## P6₃/mmc Cr₂AlC (0001) on a P-3m1 Ag₂F (10-10) substrate
r2SCAN+rVV10 results
work of separation W_sep: 2.97 J/m²
shortest interatomic distance across the interface: 1.71 Å
Φ(film) − Φ(substrate): -0.462 eV